Simulation summary

monoclinic C6H4PbS2 in P21/c | r2SCAN+rVV10 | formation energy from the elements: -0.03 eV per atom
trigonal Ca3Ga3Ge3O14 in P321, (10-10) surface, outermost layer O, subsurface Ca | r2SCAN meta-GGA | work function: 6.75 eV
Ba2Ti3Ir4O18 in P21/c, 193Ir Mössbauer spectrum | r2SCAN meta-GGA | mean isomer shift δ with respect to metallic iridium: -0.09 mm/s
monoclinic Li20Si3P3S23Cl in Pm | r2SCAN meta-GGA | EFG tensor eigenvalue V_zz for Cl: 12.8 ×10²¹ V/m² | Cl-site field-gradient asymmetry parameter: 0.21 | modulus of the chlorine nuclear quadrupole coupling e²Qq/h: 25.4 MHz | highest Cl NQR frequency: 12.8 MHz
tetragonal Ba2MgS2Br2 in I4/mmm, -2% (100) biaxial strain | HSE06 hybrid DFT | computed direct band gap: 3.755 eV
orthorhombic CaAu5Si2 in Immm | r2SCAN meta-GGA | formation energy from the elements: -0.33 eV per atom
monoclinic La6As2SbBiP2 in C2/m | MACE-MPA-0 (machine-learned potential) | bulk modulus: 58 GPa
monoclinic Cu2Ge2AsP3 in C2, calculated at 600 K | r2SCAN meta-GGA | phonon frequency below which 50% of the heat is carried: 47 cm⁻¹ | phonon frequency below which 90% of the heat is carried: 106 cm⁻¹
cubic YP(100)/cubic CeO2(110) contact | r2SCAN+rVV10 with HSE06 band edges (remark: this method failed a lab check: a barrier's change between two metals on one substrate) | Schottky barrier height for electrons: 0.78 eV | Schottky barrier height for holes: 2.70 eV
trigonal Fe6InRh5O18 in P3 | r2SCAN+U | elastic shear modulus: 80 GPa | E: 215 GPa
triclinic AgPH2S4 in P1 | r2SCAN meta-GGA | VBM-referenced center of mass of the occupied S 3p partial DOS: -2.90 eV
tetragonal ScRhAuZn in I-4m2 | r2SCAN meta-GGA | interband ε_2 averaged over 800–2500 nm: 24
Zn2CoTeO6 in C2/c | r2SCAN+U and PBEsol+U | static ε_r: 11.0
cubic ScAgZnAl in F-43m | r2SCAN meta-GGA (remark: metallic, and in good metals electrons carry most of the heat) | carrier thermal conductivity at 300 K according to the Wiedemann–Franz law: 60 W/m·K | K/μ: 2.51 | longitudinal sound velocity: 5.04 km s⁻¹ | v_t: 2.57 km s⁻¹ | average sound velocity: 2.88 km s⁻¹ | Debye temp.: 334 K | κ_L,min: 0.86 W/m·K
hexagonal antiperovskite Ba3SbN | r2SCAN+rVV10 and r2SCAN | electron Fröhlich coupling constant: 1.21 | conduction-band polaron binding energy: 33 meV | polaronic electron mass: 0.46 m0 | Fröhlich electron-phonon coupling parameter for holes: 1.02 | h⁺ polaron binding energy: 27 meV | hole effective mass including the polaron correction: 0.33 m0
orthorhombic CdZn3S3Se in Pmm2, neutral missing zinc atom (site 3 of 3), 32-atom cell, μ_i = μ_i(pure element) | GGA-PBEsol (remark: doubtful) | defect formation enthalpy ΔH_f: 3.97 eV
monoclinic Ag2Al2SnS6 in C2/m | r2SCAN meta-GGA | elastic stiffness C11: 114 GPa | elastic stiffness C12: 31.1 GPa | elastic stiffness C13: 22.3 GPa | elastic stiffness C22: 116 GPa | elastic stiffness C23: 20.2 GPa | elastic stiffness C33: 149 GPa
monoclinic K2Cr3Cl2F6 in P21/c | r2SCAN+U and HSE06 | strongest IR peak position: 490 cm⁻¹ | band strength A of the most intense IR absorption: 579 km/mol | sum of IR intensities: 2643 km/mol | largest ω_LO among the polar modes: 568 cm⁻¹
monoclinic MgPd4Ga2 in Cc | r2SCAN meta-GGA | average partial charge on magnesium by Bader partitioning: 1.60 e | average partial charge on palladium by Bader partitioning: -0.65 e | average partial charge on gallium by Bader partitioning: 0.49 e
2-manganese tetraphosphide in P-1, nitrogen atom occupying a phosphorus lattice site, on the 2i (0.4, 0.3, 0.96) site | r2SCAN with HSE06 band edges | charge-state transition level (0/1-) referenced to the VBM: 1.21 eV | charge-state transition level (0/1-) under the CBM: 0.33 eV | charge-state transition level (1-/2-) referenced to the VBM: 1.32 eV | charge-state transition level (1-/2-) under the CBM: 0.22 eV
K2PdS2 in Immm | r2SCAN + spin-orbit coupling (remark: The undoped crystal's own electrons and holes change the coefficient by 10 μV/K or more up to 10¹⁸ per cm³ at 900 K, and the second set's often at heavier doping and lower temperature too. Those values hang on the gap, and on giving electrons and holes the same relaxation time. r2SCAN usually makes a gap too narrow. HSE06 gives these bands a gap of 2.24 eV) | intrinsic electrical conductivity in the a direction divided by the relaxation time at 900 K: 0.026 ×10¹⁸ per Ω m s | b-axis electrical conductivity per relaxation time σ/τ of the undoped material at 900 K: 0.012 ×10¹⁸ per Ω m s | relaxation-time-normalized electrical conductivity of the undoped crystal parallel to the c axis at 900 K: 0.00028 ×10¹⁸ per Ω m s
rhombohedral Na2TlAgBr6 in R3 | r2SCAN+rVV10 | conduction-band density-of-states effective mass: 0.48 m0 | 300 K effective density of conduction-band states N_C: 8.3e+18 per cm³ | energy difference between the first and second conduction bands: 4.17 eV | m_h*: 1.7 m0 | m_dh*: 5.3 m0 | 300 K effective density of valence-band states N_V: 3.1e+20 per cm³
hexagonal Zr3PtNiCuAl3 in P-6 | HISS | volume: 16.6 Å^3/atom
Zr2CO in P4mm | vdW-DF2 | DOS near E_F (about ±0.4 eV): 0.356 states/eV per atom